Calculated properties

formula; symmetry; theory; calculated Eg [eV]; observed
KI; Fm-3m; HSE06@PBE; 4.91; band gap = 6.3 eV (direct)